Calculated properties

LaRuSi (P4/nmm)
functional: r2SCAN
unit cell volume: 129.5 Å³
number of formula units Z: 2
volume per atom: 21.58 Å³

B<sub>2</sub>O<sub>3</sub> (Fdd2)
functional: r2SCAN
unit cell volume: 429.6 Å³
number of atoms in the cell: 40